Simulation summary

Crystal, Space group, Method, Remark, Magnetic moment [μB per formula unit]
Zn2GaMoO5, P63/mmc, r2SCAN+U, -, 0.00
La2UO6, Cc, r2SCAN, -, 0.00
KAlSiO4, P31c, PBE, -, 0.00
ThIr3, Pm-3m, r2SCAN, -, 0.00
HfTa, Cmmm, r2SCAN, -, 0.00
bismuth monotelluride, P-3m1, vdW-DF-cx, -, 0.00
Ca2Nb2O7, P21, r2SCAN+rVV10, -, 0.00
CoAgAl2, P4mm, PBEsol, another spin order may be lower, 0.70
Bi2RuO6, P42/mnm, r2SCAN, -, 0.00
BaRu2O6, P-31m, HSE06, -, 0.00
CaHfZrN3, P3m1, r2SCAN, -, 0.00
Cs2TlScI6, Fm-3m, r2SCAN, -, 0.00